r2SCAN run on orthorhombic Cu2GeO3 (Imm2) finished: mean Bader effective charge Q_B of Cu = 0.67 e, mean Bader effective charge Q_B of Ge = 2.41 e, mean Bader effective charge Q_B of O = -1.25 e
PET-OMat-S (machine-learned potential) run on Cs2GeBr3Cl2I (Cm) finished: K_0 = 8 GPa
r2SCAN run on hexagonal Mg4MnB10 (P6/mmm) finished: hyperbolic bandwidth = 0.00 eV, C* (CIE L*C*h) = 4, L* value = 72.7, CIELAB red–green component = -1, CIE 1976 colour parameter b* = 4, smallest principal value of ħω_p = 2.04 eV
r2SCAN run on tetragonal LaAuZnGa2 (I-4m2), on the lattice of LaCuZnGa2 finished: room-temperature resistivity = 14.2 micro-ohm cm
optB86b-vdW run on orthorhombic GeSe finished: ρ_calc = 5.41 g/cc, signed distance to the hull of all other phases (positive above) = 6 meV atom⁻¹ [measured: density 5.6 g/cm³]
r²SCAN+rVV10 run on Mn2Ta9S6 (P-62m) finished: ρ_calc = 10.59 g/cc, signed distance to the hull of all other phases (positive above) = 40 meV atom⁻¹, cohesive energy per atom = 6.68 eV atom⁻¹, DOS at E_F = 0.52 per eV per atom
r2SCAN run on SrCaCuS3 (Cmcm) finished: mean atomic volume = 22.6 Å3/atom
HSE06 run on RbNa2BO3 (Pmmn) finished: computed minimum direct band gap = 5.11 eV, computed electronic band gap E_g with SOC included = 4.85 eV